Simulation summary

[r²SCAN] anti-Ruddlesden-Popper Ca4P2O: NN Ca–O separation = 2.24 Å, NN Ca–P separation = 2.87 Å